Computed values

Q: What does HSE06 hybrid DFT give for Al₂Ag₂Y in #139?
A: The unit-cell volume is 201.6 Å³ and the number of formula units Z is 2.

Q: What does r2SCAN+U give for Fr₂VOF₄·H₂O in #15?
A: The volume of the unit cell is 732.2 Å³ and the number of formula units Z is 4.

Task: estimate the PBEsol+D3(BJ)+U result for ordered BeHgSe₁.₅Te₀.₅ in #160.
Answer: volume of the conventional unit cell (hexagonal axes, 24 atoms) 551.8 Å³ and volume per atom 22.99 Å³

Q: What does DFT (PBEsol) give for BaS in #194?
A: The volume of the unit cell (Z = 2) is 127.4 Å³.

Q: What does HSE06 hybrid DFT give for SiGeO₄ in #1?
A: The unit cell volume is 246.1 Å³ and the number of formula units Z is 3.

Task: estimate the r2SCAN meta-GGA result for Cu4In4Se7S in Imm2.
Answer: unit cell volume (32 atoms) 772.5 Å³

Task: estimate the DFT-LDA result for C₁₄H₈S₂ in #14.
Answer: cell volume V 479.6 Å³ and number of atoms in the cell 48

Task: estimate the r2SCAN meta-GGA result for PbNiTh in #216.
Answer: cell volume V (Z = 4) 290.9 Å³ and volume per atom 24.24 Å³

Q: What does PET-MAD-S 1.6+D3(BJ) (machine-learned potential) give for TaPb₂ScO₆ in #38?
A: The volume of the conventional unit cell (Z = 2) is 272.8 Å³.

Task: estimate the PBE+D3 result for CdAs₂ in #98.
Answer: unit cell volume 305.3 Å³ and number of formula units Z 4

Q: What does r2SCAN+rVV10 give for Cs2NiSe6 in C2/m?
A: The conventional cell volume (18 atoms) is 572.8 Å³ and the volume per atom is 31.82 Å³.

Task: estimate the DFT (PBEsol) result for Al₄CoIr₂ in #166.
Answer: cell volume (hexagonal axes) 298.5 Å³ and number of atoms in the cell 21

Q: What does PET-MAD-S 1.6 (machine-learned potential) give for MoTiN₂ in #164?
A: The conventional cell volume (Z = 1) is 39.59 Å³.

Q: What does DFT (PBEsol) give for ThLi₂K₂S₄ in #12?
A: The volume of the conventional unit cell (Z = 2) is 424.9 Å³.

Task: estimate the r2SCAN+U result for CoCs₃Cl₅ in #140.
Answer: unit-cell volume (36 atoms) 1250 Å³ and volume per atom 34.73 Å³

Q: What does DFT-LDA give for CoBr₃ in #12?
A: The unit-cell volume (16 atoms) is 353.5 Å³.

Task: estimate the r2SCAN meta-GGA result for Sn₄PbZnNa₂ in #1.
Answer: unit-cell volume (8 atoms) 233.0 Å³

Task: estimate the SevenNet-l3i5 (machine-learned potential) result for K2NiF4-type CrSr₂O₄.
Answer: volume of the unit cell (14 atoms) 188.1 Å³

Task: estimate the DFT (PBE) result for Be₂PN₃ in #36.
Answer: volume of the unit cell 190.6 Å³, number of formula units Z 4 and volume per atom 7.940 Å³

Q: What does r2SCAN meta-GGA give for SnEuLi in #187?
A: The conventional cell volume (9 atoms) is 238.5 Å³.

Task: estimate the r2SCAN meta-GGA result for Hg₂Ag₅Cl₉ in #2.
Answer: volume of the conventional unit cell (16 atoms) 385.0 Å³

Q: What does MACE-MPA-0 (machine-learned potential) give for ZrTi3Si4 in Pmm2?
A: The unit cell volume is 125.0 Å³, the number of formula units Z is 1 and the volume per atom is 15.62 Å³.

Q: What does r2SCAN meta-GGA give for MgS in #176?
A: The cell volume V (Z = 6) is 294.4 Å³ and the volume per atom is 24.53 Å³.

Task: estimate the r2SCAN+rVV10 result for Rb3InGaP3 in P-6.
Answer: conventional cell volume 245.1 Å³ and number of formula units Z 1

Q: What does r2SCAN meta-GGA give for Be₂Co₄SiB in #139?
A: The volume of the unit cell (16 atoms) is 138.6 Å³.

Task: estimate the r2SCAN meta-GGA result for Sr₁₁GeV₂₄O₇₂ in #6.
Answer: cell volume V (108 atoms) 1349 Å³ and volume per atom 12.49 Å³

Task: estimate the r2SCAN+D3(BJ) result for ordered LiCaAs₀.₅P₀.₅ in #115.
Answer: unit cell volume 138.6 Å³ and number of atoms in the cell 6

Task: estimate the r2SCAN meta-GGA result for orthorhombic Ti₂La₂O₇ in #36.
Answer: volume of the conventional unit cell 558.4 Å³ and number of atoms in the cell 44

Q: What does r2SCAN meta-GGA give for InSc₂N in #166?
A: The cell volume V (hexagonal axes) is 205.4 Å³ and the number of formula units Z is 3.

Q: What does SevenNet-l3i5+D3(BJ) (machine-learned potential) give for CaMg5Se6 in C2/m?
A: The cell volume V (24 atoms) is 501.4 Å³.

Q: What does r2SCAN+SOC give for hR24-WB3 in R-3m?
A: The conventional cell volume (hexagonal axes, Z = 6) is 219.2 Å³.

Task: estimate the rev-vdW-DF2 result for MoWSe₄ in #164.
Answer: unit cell volume 246.6 Å³ and number of formula units Z 2